First-principles data

WC run on CaIn₂As₂ in R3̄m finished: volume of the unit cell (hexagonal axes, Z = 3) = 400.7 Å³
PBEsol run on chalcopyrite CuInTe₂ finished: cell volume V = 473.8 Å³, number of atoms in the cell = 16
r²SCAN run on Nb₃₆OsSi₂₃ in Pmm2 finished: volume of the conventional unit cell = 957.0 Å³, number of formula units Z = 1, volume per atom = 15.95 Å³
r²SCAN run on ordered Ba₁.₅Sr₀.₅As in P3̄m1 finished: volume of the unit cell (12 atoms) = 621.8 Å³, volume per atom = 51.82 Å³
PBE+U run on Ag₂MoO₄ in Fd3̄m finished: cell volume = 841.1 Å³, number of atoms in the cell = 56
r²SCAN+D3(BJ)-ATM run on SnTeS in P4₂mc finished: conventional cell volume = 187.1 Å³, number of atoms in the cell = 6
MACE-MPA-0 (machine-learned potential) run on monoclinic In₂Ge₂O₇ finished: volume of the unit cell = 296.5 Å³, number of atoms in the cell = 22
r²SCAN+D4 run on SbSF in Cmc21 finished: unit-cell volume = 499.9 Å³, number of atoms in the cell = 24
LAK run on NaBaPbReO6 in F-43m finished: unit cell volume = 573.1 Å³, number of formula units Z = 4
r²SCAN run on WC-type VN in P6̄m2 finished: volume of the conventional unit cell = 16.96 Å³, number of atoms in the cell = 2
GFN1-xTB (tight binding) run on ordered Ga₀.₆Al₀.₄P₀.₂As₀.₈ in R3m finished: volume of the unit cell (hexagonal axes, 30 atoms) = 681.9 Å³, volume per atom = 22.73 Å³
PBEsol run on LiCa₂Ga in Fm3̄m finished: unit-cell volume = 408.1 Å³, number of formula units Z = 4